Computed values

orthorhombic La2MgY [Pmmm] / MS0 / energy of formation 0.00 eV per atom
monoclinic AtCs3O6Rb2 [C2/m] / r²SCAN / distance to the next valence band 0.00 eV
tetragonal NaNdO4Ti [P4/nmm], magnesium incorporated on the neodymium sublattice (Mg_{Nd}) / r2SCAN with HSE06 band edges (remark: further charges may be stable; The perfect crystal gains by a distortion that a defect or a carrier set off in another calculation, so it is probably unstable at 0 K, and these numbers are for the undistorted form; 4f levels left out) / transition level above valence band (0/-1) 1.30 eV / transition level below conduction band (0/-1) 2.99 eV
amorphous Ti0.9Ba0.1O1.9 on GaN / r2SCAN with hybrid band edges (remark: a learned potential made the glass) / hole barrier 0.814 eV
ZrVRu2 [P4/mmm] / HISS / density of states within about 0.4 eV of the Fermi level 0.389 states/eV per atom / spin polarisation near the Fermi level 63.07 % / highest zone-centre vibration of the computed cell 272.6 cm⁻¹ / largest spin moment on one atom 1.993 μB / energy of mixing from VRu and ZrRu in the Pm-3m structure -40.81 meV/atom
monoclinic Al2Ga2SeTe5 [Cm] / r2SCAN+D3(BJ) / density 5.380 g/cm³ / mean distance to the nearest neighbour 2.570 Å / lattice constant a 21.07 Å / lattice constant b 4.046 Å / lattice constant c 6.593 Å / β of the conventional cell 90.78 °
amorphous Sb0.28Se0.52S0.2 / r2SCAN+rVV10 / density 4.663 g/cm³ / mean bond length 2.546 Å
tetragonal B2Mn5NbSc2 [P4/mbm] / r²SCAN / mean Bader charge (Sc) 1.48 e / mean Bader charge (Nb) 0.22 e / mean Bader charge (Mn) -0.17 e / mean Bader charge (B) -1.17 e
diamond (C), tin-germanium pair (Sn_{C}–Ge_{C}) / HSE06 (remark: Ge_C–Sn_C(+2) may not be converged; shallow levels aren't counted) / highest stable charge 2 e
BaGaSi [P63/mmc] / r²SCAN (remark: metallic, and in good metals electrons carry most of the heat) / bulk over shear modulus 1.24 / longitudinal sound speed 4.79 km/s / transverse sound speed 2.99 km/s / mean sound speed 3.29 km/s / Debye temperature 328 K / minimum lattice thermal conductivity 0.67 W/(m K)
hexagonal Ga3Ge2NiSc3 [P-62m] / r²SCAN / elastic constant (C11) 151 GPa / elastic constant (C12) 80.1 GPa / elastic constant (C13) 62.7 GPa / elastic constant (C33) 194 GPa / elastic constant (C44) 83.5 GPa
tetragonal InPd2Ti2 [P4/mbm] / r²SCAN / states at the Fermi level 0.75 per eV per atom
orthorhombic BaCaF6Zn [Imma] / r2SCAN shifted to the HSE06 gap / refractive index at long wavelengths 1.50 / electronic permittivity 2.24 / refractive index at 589 nm 1.50 / birefringence at long wavelengths 0.021 / birefringence at 589 nm 0.022 / Abbe number 94
SrCu3 [R-3m] / PET-OMat-S (machine-learned potential) / volume 20.0 Å³ per atom
triclinic LiNa3O5W(001) surface [P-1], slab thickness = 14.1 Å / N12-SX / calculated smallest direct gap 4.733 eV
Mg4PdSn [C2/c] / r²SCAN / states at Fermi level with spin-orbit coupling 0.33 per eV per atom